DFT results

With r2SCAN+rVV10, we obtain for K2VS3 (P-1) a first-neighbor distance r(V–S) of 2.14 Å and a first-neighbor distance r(K–S) of 3.18 Å.
With r²SCAN, we obtain for Sm3Tb(PO4)4 (Cm) a first-neighbor distance r(P–O) of 1.54 Å, a first-neighbor distance r(Tb–O) of 2.34 Å and a first-neighbor distance r(Sm–O) of 2.36 Å.
With r²SCAN, we obtain for K3InV2O8 (P-3m1) a first-neighbor distance r(V–O) of 1.64 Å, a first-neighbor distance r(In–O) of 2.15 Å and a first-neighbor distance r(K–O) of 2.56 Å.
Calculations on PdAu4Zn (C2/m) with r²SCAN yield a first-neighbor distance r(Au–Zn) of 2.80 Å, a NN Au–Au separation of 2.81 Å and a first-neighbor distance r(Pd–Au) of 2.84 Å.
With r2SCAN+rVV10, we obtain for Y4PTeSe2 (P2/m) a first-neighbor distance r(Y–P) of 2.77 Å, a first-neighbor distance r(Y–Se) of 2.81 Å and a first-neighbor distance r(Y–Te) of 3.02 Å.
With r²SCAN, we obtain for Rb2Mo3O9(SeO3) (P63) a first-neighbor distance r(Mo–O) of 1.71 Å, a first-neighbor distance r(Se–O) of 1.71 Å and a first-neighbor distance r(Rb–O) of 2.91 Å.
Calculations on NbPd6Pt2 (C2/m) with r²SCAN yield a first-neighbor distance r(Pd–Pt) of 2.73 Å, a first-neighbor distance r(Nb–Pd) of 2.74 Å and a NN Pd–Pd separation of 2.76 Å.
Calculations on WNiP8 (P-31c) with r²SCAN yield a NN P–P separation of 2.22 Å, a first-neighbor distance r(Ni–P) of 2.30 Å and a first-neighbor distance r(W–P) of 2.51 Å.
With r²SCAN, we obtain for La4MgCo (C2/c) a first-neighbor distance r(La–Co) of 2.71 Å and a first-neighbor distance r(La–Mg) of 3.42 Å.
With r2SCAN+rVV10, we obtain for C9H8ClN9O6 (P-1) a first-neighbor distance r(H–N) of 1.02 Å, a first-neighbor distance r(C–H) of 1.08 Å, a first-neighbor distance r(O–N) of 1.22 Å, a first-neighbor distance r(C–N) of 1.28 Å, a NN C–C separation of 1.38 Å and a first-neighbor distance r(H–Cl) of 2.01 Å.
Calculations on TlBS3 (Cc) with r²SCAN yield a first-neighbor distance r(B–S) of 1.90 Å and a first-neighbor distance r(Tl–S) of 3.23 Å.
Calculations on C11H13FN2O5 (P-1) with r2SCAN+rVV10 yield a first-neighbor distance r(H–O) of 0.98 Å, a first-neighbor distance r(H–N) of 1.04 Å, a first-neighbor distance r(C–H) of 1.08 Å, a first-neighbor distance r(C–O) of 1.22 Å, a NN C–C separation of 1.35 Å and a first-neighbor distance r(C–F) of 1.37 Å.
Calculations on FrAg4Cl7 (Immm) with r2SCAN+rVV10 yield a first-neighbor distance r(Ag–Cl) of 2.45 Å and a first-neighbor distance r(Fr–Cl) of 3.63 Å.
With r²SCAN, we obtain for osmium (P63/mmc) a NN Os–Os separation of 2.68 Å.
With r²SCAN, we obtain for TaCoRhGa (F-43m) a first-neighbor distance r(Co–Ga) of 2.64 Å and a first-neighbor distance r(Ta–Rh) of 2.64 Å.
With r²SCAN, we obtain for RbTlZnF6 (P312) a first-neighbor distance r(Zn–F) of 2.04 Å, a first-neighbor distance r(Tl–F) of 2.18 Å and a first-neighbor distance r(Rb–F) of 2.83 Å.